compound & space group & functional & VB1–VB2 splitting [eV] \\
\hline
C$_{18}$H$_{10}$Cl$_{4}$N$_{2}$ & P$\bar{1}$ & r2SCAN+rVV10 & 0.00 \\
Rb2SnBr2Cl4 & I4/mmm & r2SCAN+rVV10 & 0.00 \\
C$_{3}$H$_{9}$Al$_{3}$NO$_{14}$P$_{3}$ & Cc & r2SCAN+rVV10 & 0.00 \\
C16H12BrMnN2O3S & P-1 & r2SCAN+rVV10 & 0.05 \\
AgCdGaF$_{6}$ & P$\bar{3}$1c & DFT (r2SCAN) & 0.00 \\
C$_{14}$H$_{12}$F$_{2}$N$_{4}$O$_{4}$ & Cc & r2SCAN+rVV10 & 0.00 \\
LiGeBS$_{4}$ & I$\bar{4}$ & DFT (r2SCAN) & 0.36 \\
calcite-type ScBO$_{3}$ & R$\bar{3}$c & DFT (r2SCAN) & 0.00 \\